As1 In4 P2 Sb1 (#156); hybrid DFT (HSE06); unit cell volume: 228.4 Å³; number of formula units Z: 1
Cd1 S1 Se1 Zn1 (#25); LDA+U; unit cell volume: 90.86 Å³; number of formula units Z: 1
PtNiAuGa (P4mm); PET-OMat-S (machine-learned potential); unit cell volume: 58.34 Å³; number of atoms in the cell: 4
Al2 Ga1 In2 Sb5 (#119); DFT (r2SCAN); unit cell volume (20 atoms): 630.5 Å³
Al1 Zr3 (#194); DFT (r2SCAN); unit cell volume: 168.7 Å³; number of formula units Z: 2
Cs3 Pd2 Rb1 Te4 (#5); DFT-PBEsol; unit cell volume: 727.9 Å³; number of formula units Z: 2
TiZrBi (I4/mmm); HSEsol; unit cell volume (Z = 4): 256.0 Å³
InGaSe3 (Cm); r2SCAN+rVV10; unit cell volume (Z = 2): 267.5 Å³
Al4 Pt2 Zr1 (#62); DFT (r2SCAN); unit cell volume (28 atoms): 462.8 Å³
Al1 Ga1 P2 (#156); GFN1-xTB (tight binding); unit cell volume: 87.72 Å³; number of formula units Z: 1
PdSnSb (F-43m); DFT (r2SCAN); unit cell volume: 280.8 Å³; number of formula units Z: 4; volume per atom: 23.40 Å³
Ni2TiO4 (Fd-3m); r2SCAN+U+rVV10; unit cell volume (Z = 8): 577.9 Å³
ZrAuIn2 (P4/mmm); DFT (r2SCAN); unit cell volume: 82.38 Å³; number of formula units Z: 1
Cu1 O2 Sn1 (#6); MACE-MPA-0 (machine-learned potential); unit cell volume: 164.3 Å³; number of atoms in the cell: 12
Ca1 Ge1 Se2 (#6); r2SCAN+rVV10; unit cell volume (4 atoms): 100.2 Å³
Ag2 Ca1 Ge2 (#139); DFT (r2SCAN); unit cell volume (Z = 2): 203.8 Å³